Calculations on Ru₄Rh₂NiAl₇ intermetallic (C2/m) with PET-OMat-S (machine-learned potential) yield a G_Hill of 112.4 GPa, an E_Hill of 281.6 GPa, a Hill-averaged Poisson ratio of 0.253, an isotropic aggregate V_P of 6.661 km s⁻¹, an aggregate shear-wave velocity V_S of 3.832 km s⁻¹ and a θ_D from the mean sound velocity of 534.9 K.

Calculations on RuAl₂ intermetallic (I4/mmm) with r2SCAN meta-GGA yield a G_Hill of 137.1 GPa, an E_Hill of 329.8 GPa, a c11 of 326.1 GPa, a c12 of 116.4 GPa, a c13 of 119.6 GPa and a c33 of 302.2 GPa.

With PET-OMAD-S (machine-learned potential), we obtain for AlN (aluminum nitride) (F4̄3m) a G_Hill of 114.3 GPa, an E_Hill of 286.6 GPa, a c11 of 282.2 GPa, a c12 of 149.8 GPa, a c44 of 164.8 GPa and a Hill-averaged Poisson ratio of 0.254. Experiment gives AlN (P63mc) a shear modulus of 127 GPa (ceramic), a Young's modulus of 300 GPa (ceramic, 95% purity, zero open porosity) and a Poisson's ratio of 0.24 (ceramic).

Calculations on ordered HgSe₀.₂Te₀.₈ (Imm2) with PET-OMat-S (machine-learned potential) yield a G_Hill of 13.90 GPa, an E_Hill of 36.47 GPa, a Hill-averaged Poisson ratio of 0.312, an isotropic aggregate V_P of 2.620 km s⁻¹, an aggregate shear-wave velocity V_S of 1.369 km s⁻¹ and a θ_D from the mean sound velocity of 138.5 K.

Calculations on rubidium sodium silver sulfide (RbNa₂AgS₂) (Pnnm) with HSE06 hybrid DFT yield a G_Hill of 7.29 GPa, an E_Hill of 18.85 GPa, a max. Γ phonon freq. (computed cell) of 349.8 cm⁻¹, a Hill-averaged Poisson ratio of 0.292, an isotropic aggregate V_P of 2.943 km s⁻¹ and an aggregate shear-wave velocity V_S of 1.595 km s⁻¹.

Calculations on scheelite SrWO4 (I41/a) with PET-OMAD-S (machine-learned potential) yield a G_Hill of 30.20 GPa, an E_Hill of 79.14 GPa, a c11 of 116.5 GPa, a c12 of 64.17 GPa, a c13 of 42.62 GPa and a c33 of 100.7 GPa.

Calculations on Al₅In₂As₆P (R3m) with MACE-MPA-0 (machine-learned potential) yield a G_Hill of 29.78 GPa, an E_Hill of 78.66 GPa, a c11 of 123.9 GPa, a c12 of 53.30 GPa, a c13 of 42.46 GPa and a c33 of 132.7 GPa.

With PET-OMAD-S (machine-learned potential), we obtain for Au₂InSn intermetallic (P3̄m1) (SL with (m, n) = (2, 2)) a G_Hill of 22.88 GPa, an E_Hill of 62.96 GPa, a Hill-averaged Poisson ratio of 0.376, an isotropic aggregate V_P of 3.125 km s⁻¹, an aggregate shear-wave velocity V_S of 1.394 km s⁻¹ and a θ_D from the mean sound velocity of 166.8 K.

Calculations on hafnium gallium carbide (Hf₂GaC) (P6₃/mmc) with MACE-MPA-0 (machine-learned potential) yield a G_Hill of 81.26 GPa, an E_Hill of 200.9 GPa, a c11 of 258.9 GPa, a c12 of 90.67 GPa, a c13 of 74.73 GPa and a c33 of 170.6 GPa.

Calculations on HfAgSi2 (P4/nmm) with PET-OMat-S (machine-learned potential) yield a G_Hill of 61.23 GPa, an E_Hill of 157.2 GPa, a c11 of 193.6 GPa, a c12 of 129.3 GPa, a c13 of 78.79 GPa and a c33 of 153.1 GPa.

Calculations on NbAg₃S₃Se (R3m) with PET-OMat-S (machine-learned potential) yield a G_Hill of 11.98 GPa, an E_Hill of 30.77 GPa, a c11 of 39.08 GPa, a c12 of 14.53 GPa, a c13 of 18.23 GPa and a c33 of 33.59 GPa.

Calculations on scandium tantalum niobium oxide (Sc₂TaNbO₈) (P2) with DFT (PBEsol) yield a G_Hill of 69.99 GPa, an E_Hill of 185.8 GPa, a Hill-averaged Poisson ratio of 0.328, an isotropic aggregate V_P of 6.798 km s⁻¹ and an aggregate shear-wave velocity V_S of 3.443 km s⁻¹.

Calculations on Zr₃SiC (Pm3̄m) with MACE-MPA-0 (machine-learned potential) yield a G_Hill of 51.90 GPa, an E_Hill of 138.0 GPa, a c11 of 221.3 GPa, a c12 of 91.72 GPa, a c44 of 44.73 GPa and a Hill-averaged Poisson ratio of 0.330.

Calculations on Ba2Se2S (P-1) with PET-OMat-S (machine-learned potential) yield a G_Hill of 16.35 GPa, an E_Hill of 42.49 GPa, a max. Γ phonon freq. (computed cell) of 239.6 cm⁻¹, a Hill-averaged Poisson ratio of 0.299, an isotropic aggregate V_P of 3.544 km s⁻¹ and an aggregate shear-wave velocity V_S of 1.896 km s⁻¹.

With PET-OMat-S (machine-learned potential), we obtain for scheelite-type PbWO4 (I41/a) a G_Hill of 22.08 GPa, an E_Hill of 59.58 GPa, a c11 of 101.0 GPa, a c12 of 61.08 GPa, a c13 of 47.06 GPa and a c33 of 85.96 GPa.

With DFT (PBEsol), we obtain for Cd₄SSe₂Te (R3m) a G_Hill of 15.00 GPa, an E_Hill of 40.92 GPa, a c11 of 74.37 GPa, a c12 of 39.78 GPa, a c13 of 35.56 GPa and a c33 of 80.84 GPa.

With rigid-ion Morse (force field), we obtain for TiGe₂O₆ (P3̄1m) a G_Hill of 130.9 GPa, an E_Hill of 332.6 GPa, a c11 of 456.9 GPa, a c12 of 177.3 GPa, a c13 of 135.6 GPa and a c33 of 379.5 GPa.

Calculations on BiIn₂SbS₂ (Cm) with rVV10 yield a G_Hill of 8.93 GPa, an E_Hill of 23.18 GPa and a Hill-averaged Poisson ratio of 0.298.

Calculations on CdLi₂SiS₂Se₂ (Pm) with SevenNet-l3i5 (machine-learned potential) yield a G_Hill of 14.83 GPa, an E_Hill of 39.12 GPa, a max. Γ phonon freq. (computed cell) of 489.2 cm⁻¹, a ΔE relative to the Fmm2 configuration of 0.731 meV atom⁻¹, a Hill-averaged Poisson ratio of 0.319 and an isotropic aggregate V_P of 4.040 km s⁻¹.

With MACE-MPA-0 (machine-learned potential), we obtain for Sr4PbSe5 (I4/m) a G_Hill of 27.52 GPa, an E_Hill of 68.34 GPa, a c11 of 90.27 GPa, a c12 of 23.62 GPa, a c13 of 17.76 GPa and a c33 of 98.43 GPa.

With PET-OMAD-S (machine-learned potential), we obtain for Hf₂AuAg intermetallic (Pmma) a G_Hill of 60.42 GPa, an E_Hill of 157.7 GPa, a Hill-averaged Poisson ratio of 0.305, an isotropic aggregate V_P of 3.840 km s⁻¹, an aggregate shear-wave velocity V_S of 2.034 km s⁻¹ and a θ_D from the mean sound velocity of 254.5 K.

Calculations on U₄Sb₄BiAs₃ (I4̄2m) with PET-OMat-S (machine-learned potential) yield a G_Hill of 34.08 GPa, an E_Hill of 89.00 GPa, a max. Γ phonon freq. (computed cell) of 161.4 cm⁻¹, a mixing enthalpy with respect to P4/nmm USbBi and P4/nmm USbAs of 16.92 meV atom⁻¹, a Hill-averaged Poisson ratio of 0.306 and an isotropic aggregate V_P of 3.450 km s⁻¹.

Calculations on CaMgLa₂ intermetallic (Fm3̄m) with MACE-MPA-0 (machine-learned potential) yield a G_Hill of 13.42 GPa, an E_Hill of 35.22 GPa, a c11 of 37.57 GPa, a c12 of 28.19 GPa, a c44 of 26.20 GPa and a Hill-averaged Poisson ratio of 0.313.

With PET-MAD-S 1.6 (machine-learned potential), we obtain for ZrHfAs₂S₂ (Imm2) a G_Hill of 56.86 GPa, an E_Hill of 143.0 GPa, a Hill-averaged Poisson ratio of 0.258, an isotropic aggregate V_P of 5.009 km s⁻¹, an aggregate shear-wave velocity V_S of 2.862 km s⁻¹ and a θ_D from the mean sound velocity of 353.1 K.